Simulation summary

Q: What does r2SCAN+U+rVV10 give for Rb3Fe2Cl9 (P-3m1)?
A: The hole mass (in the ab plane) is 2.2 m_e and the hole mass (along c) is 3.5 m_e.

Q: What does r2SCAN+rVV10 give for Rb₂UO₂S₂ (C2/m, no. 12)?
A: The hole mass (at 2° from c) is 3.2 m_e, the hole mass (along b) is 8.5 m_e and the hole mass (at 2° from the normal to the bc plane) is 12 m_e.

Task: estimate the r2SCAN+rVV10 result for α-lithium amidoborane (LiAB).
Answer: hole mass (along a) 1.3 m_e, hole mass (along b) 3.2 m_e and hole mass (along c) 16 m_e

Q: What does r²SCAN give for FrF₃ (P2₁2₁2₁, no. 19)?
A: The hole mass (along b) is 22 m_e, the hole mass (along a) is 28 m_e and the hole mass (along c) is 48 m_e.

Task: estimate the r²SCAN result for NaPaN2 (R-3m).
Answer: hole mass (in the ab plane) 0.75 m_e and hole mass (along c) 3.8 m_e

Q: What does r2SCAN+rVV10 give for TlBr₂ (Pnna, no. 52)?
A: The hole mass (along c) is 1.4 m_e, the hole mass (along a) is 4.9 m_e and the hole mass (along b) is 9.3 m_e.

Q: What does r2SCAN+rVV10 give for Na₂PbI₄ (Cmmm, no. 65)?
A: The hole mass (along b) is 1.2 m_e, the hole mass (along a) is 1.3 m_e and the hole mass (along c) is 1.4 m_e.

Task: estimate the r2SCAN+rVV10 result for SmHoBr₃ (C2/m, no. 12).
Answer: hole mass (along b) 1.4 m_e and hole mass (along a) 3.8 m_e

Task: estimate the r²SCAN result for AgAlGe₂O₆ (C2/c, no. 15).
Answer: hole mass (at 18° from the normal to the ab plane) 3.3 m_e, hole mass (at 18° from a) 5.1 m_e and hole mass (along b) 6.4 m_e

Task: estimate the r²SCAN result for Pb₂MgPuO₈ (Cmmm, no. 65).
Answer: hole mass (along a) 2.9 m_e, hole mass (along b) 4.8 m_e and hole mass (along c) 43 m_e

Q: What does r²SCAN give for NaAlSiS₄ (Cmcm, no. 63)?
A: The hole mass (along c) is 0.46 m_e.

Task: estimate the r2SCAN+rVV10 result for In₂AlSb₃ (I-4m2, no. 119).
Answer: hole mass (in the ab plane) 0.29 m_e and hole mass (along c) 0.36 m_e

Task: estimate the r²SCAN result for RbClF6 (R-3).
Answer: hole mass (in the ab plane) 19 m_e and hole mass (along c) 9.2 m_e

Task: estimate the r2SCAN+U result for NaGdCoWO₆ (P2₁, no. 4).
Answer: hole mass (at 14° from c) 2.9 m_e, hole mass (along b) 7.0 m_e and hole mass (at 14° from the normal to the bc plane) 12 m_e

Task: estimate the r2SCAN+rVV10 result for Rb₂PtI₂Cl₄ (I4/mmm, no. 139).
Answer: hole mass (in the ab plane) 1.8 m_e and hole mass (along c) 0.81 m_e

Task: estimate the r2SCAN+U result for AcNiRhO₆ (P312, no. 149).
Answer: hole mass (in the ab plane) 5.6 m_e

Q: What does r2SCAN+U+rVV10 give for titanium dibromide (TiBr₂) (P-3m1, no. 164)?
A: The hole mass (in the ab plane) is 4.6 m_e.

Task: estimate the r2SCAN+rVV10 result for C16H40Br6Mg4O5 (I-4).
Answer: hole mass (in the ab plane) 1.4 m_e

Q: What does r2SCAN+U give for Fr₂LiCr₃F₁₂ (R-3m, no. 166)?
A: The hole mass (in the ab plane) is 12 m_e.

Task: estimate the r2SCAN+rVV10 result for C₁₆H₂₀CuN₁₄ (P-1, no. 2).
Answer: hole mass (at 14° from c) 8.1 m_e and hole mass (at 21° from [110]) 38 m_e

Task: estimate the r²SCAN result for SrCaSi2P4 (I-4).
Answer: hole mass (in the ab plane) 0.68 m_e and hole mass (along c) 0.30 m_e

Task: estimate the r2SCAN+rVV10 result for K₂MnCr₂Se₆ (C2/m, no. 12).
Answer: hole mass (along a) 1.1 m_e, hole mass (along b) 1.1 m_e and hole mass (normal to the ab plane) 19 m_e

Q: What does r²SCAN give for KCuC2 (P42/mmc)?
A: The hole mass (in the ab plane) is 0.99 m_e.

Q: What does r²SCAN give for TlAg₂AuF₈ (P-1, no. 2)?
A: The hole mass (at 3° from a) is 5.5 m_e and the hole mass (at 23° from [011]) is 12 m_e.

Task: estimate the r2SCAN+rVV10 result for K₂HoErTe₄ (P2/m, no. 10).
Answer: hole mass (along a) 0.36 m_e, hole mass (along b) 0.36 m_e and hole mass (normal to the ab plane) 2.3 m_e

Q: What does r2SCAN+U+rVV10 give for sodium hexachloromolybdate(III) (Na₃MoCl₆) (P-31c, no. 163)?
A: The hole mass (in the ab plane) is 5.8 m_e and the hole mass (along c) is 4.7 m_e.

Task: estimate the r2SCAN+rVV10 result for C₂₁H₁₂OS₂ (P2/c, no. 13).
Answer: hole mass (at 16° from [10−1]) 2.9 m_e, hole mass (at 30° from [101]) 5.4 m_e and hole mass (along b) 12 m_e

Task: estimate the r²SCAN result for Rb₃YPu₂O₉ (P3m1, no. 156).
Answer: hole mass (in the ab plane) 15 m_e and hole mass (along c) 7.2 m_e

Q: What does r²SCAN give for strontium bromate (Sr(BrO₃)₂) (Cc, no. 9)?
A: The hole mass (along b) is 5.1 m_e, the hole mass (at 5° from the normal to the ab plane) is 9.2 m_e and the hole mass (at 5° from a) is 15 m_e.

Task: estimate the r2SCAN+rVV10 result for Pa2O2SeS2 (R-3m).
Answer: hole mass (in the ab plane) 0.49 m_e and hole mass (along c) 9.1 m_e

Task: estimate the r2SCAN+rVV10 result for Sn2SeS3 (Pm).
Answer: hole mass (along b) 0.30 m_e, hole mass (at 19° from the normal to the bc plane) 2.2 m_e and hole mass (at 19° from c) 8.5 m_e

Q: What does r2SCAN+rVV10 give for Rb₄InSbBr₁₂ (P4/mmm, no. 123)?
A: The hole mass (in the ab plane) is 0.99 m_e.